Calculated properties

According to r²SCAN, LaYMn4Si4 in P4/mmm, no. 123 has a La 5d partial density of states at the Fermi level per eV per La atom of 0.99, a La 4f partial density of states at the Fermi level per eV per La atom of 0.059, an Y 4d partial density of states at the Fermi level per eV per Y atom of 0.25, a Mn 3d partial density of states at the Fermi level per eV per Mn atom of 0.68 and a Si 3p partial density of states at the Fermi level per eV per Si atom of 0.17.

At the r²SCAN with spin–orbit coupling level, Ag2GeSeS2 in Cmc2_1, no. 36 (remark: The undoped crystal's own electrons and holes change the coefficient by 10 μV/K or more up to 10¹⁹ per cm³ at 900 K, and the second set's often at heavier doping and lower temperature too. Those values hang on the gap, and on giving electrons and holes the same relaxation time. r2SCAN usually makes a gap too narrow. HSE06 gives these bands a gap of 1.45 eV) shows a σ_aa/τ at zero doping and T = 600 K of 0.0023 ×10¹⁸ per Ω m s, a σ_aa/τ at zero doping and T = 900 K of 0.051 ×10¹⁸ per Ω m s, an undoped electrical conductivity over relaxation time along the b axis at 600 K of 0.0023 ×10¹⁸ per Ω m s, an undoped electrical conductivity over relaxation time along the b axis at 900 K of 0.053 ×10¹⁸ per Ω m s, an undoped electrical conductivity over relaxation time along the c axis at 600 K of 0.0036 ×10¹⁸ per Ω m s and an undoped electrical conductivity over relaxation time along the c axis at 900 K of 0.087 ×10¹⁸ per Ω m s.

Measurements on Ag (phase not stated) find a work function of 4.3 eV (vacuum work function). According to r²SCAN, the (0001) face of 4H-silver (Ag-terminated, with Ag beneath) has a work function Φ of 4.36 eV.

At the r²SCAN level, BiRh2Te3 in P2_1, no. 4 shows an incompressibility of 101 GPa.